* GeSi3 (space group Pmn2_1): r²SCAN conventional cell volume 165.8 Å³, number of formula units Z 2
* NiAgGa4 (space group P4/mmm): r²SCAN conventional cell volume 100.7 Å³, number of atoms in the cell 6
* Sb2SiTe4 (space group R-3m): HSE06+D3 conventional cell volume (hexagonal axes, Z = 3) 590.7 Å³
* Pb2O3 (space group R-3): PET-OMAD-S (machine-learned potential) conventional cell volume (hexagonal axes, Z = 6) 492.2 Å³, volume per atom 16.41 Å³
* Sc3PtCu2 (space group P4/mmm): r²SCAN conventional cell volume 103.3 Å³, number of atoms in the cell 6, volume per atom 17.22 Å³
* calcite-type gallium borate: DFT-LDA conventional cell volume (hexagonal axes) 255.0 Å³, number of formula units Z 6
* Ga2Sc2P3N (space group I4/mmm): GGA-PBE conventional cell volume 266.3 Å³, number of atoms in the cell 16, volume per atom 16.64 Å³
* Ti4CoRh (space group P4/mmm): SOGGA11 conventional cell volume 92.81 Å³, number of atoms in the cell 6, volume per atom 15.47 Å³
* BaAlPa2N5 (space group Immm): r²SCAN conventional cell volume 256.0 Å³, number of formula units Z 2, volume per atom 14.22 Å³
* AuSe6Cl2 (space group P-1): r2SCAN+rVV10 conventional cell volume (9 atoms) 237.0 Å³, volume per atom 26.33 Å³
* H4MgCdO4 (space group P1): MACE-MPA-0 (machine-learned potential) conventional cell volume (10 atoms) 93.07 Å³, volume per atom 9.307 Å³
* ZrSn3S8 (space group P3m1): rev-vdW-DF2 conventional cell volume (Z = 1) 275.8 Å³
* rock-salt SrTe (space group Fm-3m): r²SCAN conventional cell volume (8 atoms) 302.4 Å³
* Zn4SeS2Te (space group I-4): r²SCAN conventional cell volume 358.2 Å³, number of atoms in the cell 16
* PdSe2 (space group Pa-3): GGA-PBE conventional cell volume 246.2 Å³, number of atoms in the cell 12
* SrHgS2O8 (space group R-3): r²SCAN conventional cell volume (hexagonal axes, Z = 3) 461.1 Å³
* FeRh2In (space group Fm-3m): r²SCAN conventional cell volume 239.0 Å³, number of atoms in the cell 16, volume per atom 14.94 Å³
* scrutinyite-type tin dioxide: GGA-PBEsol conventional cell volume 143.6 Å³, number of formula units Z 4
* Y4SbS2 (space group Cmcm): r2SCAN+rVV10 conventional cell volume 687.1 Å³, number of formula units Z 4
* BeGeN2 (space group Pna2_1): HSE conventional cell volume (Z = 4) 146.1 Å³
* YNi2Ge2 (space group I4/mmm): r²SCAN conventional cell volume (Z = 2) 159.0 Å³
* YCu2Ga2 (space group Fmmm): MS0 conventional cell volume 333.2 Å³, number of formula units Z 4
* InGa3O6 (space group Cm): GGA-PBEsol conventional cell volume (20 atoms) 233.0 Å³
* NbZr2TiN2 (space group Amm2): GGA-PBEsol conventional cell volume (12 atoms) 170.2 Å³